First-principles data

r²SCAN run on TbLiGe (P-62m) finished: energy above the hull (EAH) = 0.0 meV atom⁻¹, N(EF) = 0.04 per eV per atom, band-structure Sommerfeld coefficient γ_band = 0.27 mJ/(mol K²), density = 6.43 g/cc
r²SCAN run on Ir5Y6 (Immm) finished: energy above the hull (EAH) = 11 meV atom⁻¹, cohesive energy = 6.34 eV per atom, N(EF) = 0.42 per eV per atom, band-structure Sommerfeld coefficient γ_band = 10.8 mJ/(mol K²), density = 10.48 g/cc, SOC-corrected formation energy = -0.826 eV per atom
PET-OMAD-S (machine-learned potential) run on AlPtRuTi (P4mm) finished: lowest q = 0 optical phonon frequency ν_opt (minus sign if imaginary) = 124.6 cm^-1, mean coefficient of linear thermal expansion at T = 300 K = 9.105 ppm/K, linear thermal expansivity normal to the c-axis at 300 K = 7.671 ppm/K, linear thermal expansivity along c at 300 K = 11.97 ppm/K, macroscopic Grüneisen parameter at 300 K = 2.066, constant-pressure heat capacity (Cp) at 300 K = 93.12 J/(mol K)
r²SCAN run on AuNiLa4 (P21/m) finished: energy above the hull (EAH) = 30 meV atom⁻¹, cohesive energy = 4.36 eV per atom, N(EF) = 0.88 per eV per atom, band-structure Sommerfeld coefficient γ_band = 12.48 mJ/(mol K²), density = 7.45 g/cc, SOC-corrected formation energy = -0.402 eV per atom
r²SCAN run on CrY2O6 (C2/c) finished: isochoric heat capacity CV at T = 50 K = 28.8 J/(mol K), isochoric heat capacity CV at T = 100 K = 77.4 J/(mol K), isochoric heat capacity CV at T = 200 K = 139.5 J/(mol K), isochoric heat capacity CV at T = 298 K = 170.1 J/(mol K), isochoric heat capacity CV at T = 600 K = 205.2 J/(mol K), isochoric heat capacity CV at T = 1000 K = 216.9 J/(mol K)
r²SCAN run on LaPdAuGe2 (I-4m2) finished: energy above the hull (EAH) = 17 meV atom⁻¹, cohesive energy = 4.62 eV per atom, N(EF) = 0.36 per eV per atom, band-structure Sommerfeld coefficient γ_band = 4.20 mJ/(mol K²), density = 9.69 g/cc, SOC-corrected formation energy = -0.781 eV per atom
PBEsol+DMFT run on AuRhAg2 (Cmmm) finished: linear specific heat coefficient γ = 15.408 mJ/(mol K²)
r²SCAN run on Cu2Mg3Sr (P6/mmm) finished: energy above the hull (EAH) = 88 meV atom⁻¹, cohesive energy = 2.48 eV per atom, N(EF) = 0.49 per eV per atom, band-structure Sommerfeld coefficient γ_band = 6.96 mJ/(mol K²), density = 3.61 g/cc